Computed values

[DFT (r2SCAN)] intermetallic Au2InSn (R3m, No. 160): unit-cell volume (hexagonal axes, 12 atoms) = 277.0 Å³, volume per atom = 23.09 Å³
[DFT (r2SCAN)] Li2PbSiSeS3 (Cm, No. 8): unit-cell volume = 339.0 Å³, number of formula units Z = 2, volume per atom = 21.19 Å³
[hybrid DFT (HSE06)] LaAgIn5 (P4/mmm): unit-cell volume = 182.0 Å³, number of atoms in the cell = 7
[MACE-MPA-0+D3(BJ) (machine-learned potential)] AsSb3STe5 (R3m, No. 160): unit-cell volume (hexagonal axes, 30 atoms) = 861.2 Å³, volume per atom = 28.71 Å³
[DFT (LDA)] Fe2Co2Ni (I4mm): unit-cell volume (Z = 2) = 98.07 Å³
[vdW-DF-cx] Co3In2 (P-3m1) (remark: not the ground state): unit-cell volume = 77.50 Å³, number of atoms in the cell = 5
[HISS] Ir2BiO6 (P-31m) (remark: not the ground state): unit-cell volume = 114.0 Å³, number of atoms in the cell = 9
[PET-OMat-S+D3(BJ) (machine-learned potential)] RbCdSbCl6 (P312): unit-cell volume = 288.3 Å³, number of formula units Z = 1, volume per atom = 32.03 Å³
[DFT (r2SCAN)] AlGaAsSb (Cc, No. 9): unit-cell volume = 413.1 Å³, number of formula units Z = 4, volume per atom = 25.82 Å³
[SevenNet-0 (machine-learned potential)] RhIn2 (I4/mcm): unit-cell volume (12 atoms) = 249.5 Å³
[DFT (LDA)] Zn5Se4Te (R3m): unit-cell volume (hexagonal axes, 30 atoms) = 686.8 Å³
[PBE+D3(BJ)] As2S3 (P-1, No. 2): unit-cell volume = 472.9 Å³, number of formula units Z = 4